DFT results

Task: estimate the r²SCAN result for Ca2Pt4Ga3Bi (space group P-4m2).
Answer: energy above hull 90 meV/atom, cohesive energy 4.57 eV/atom, states at Fermi level 0.37 per eV per atom, unenhanced Sommerfeld coefficient 8.8 mJ/(mol K²), density 10.65 g/cm³ and formation energy with spin-orbit coupling -0.763 eV/atom

Q: What does r²SCAN give for Pd15CuZn4 (space group P4/mmm)?
A: The energy above hull is 37 meV/atom, the cohesive energy is 3.83 eV/atom, the states at Fermi level is 1.02 per eV per atom, the unenhanced Sommerfeld coefficient is 48.0 mJ/(mol K²) and the density is 11.05 g/cm³.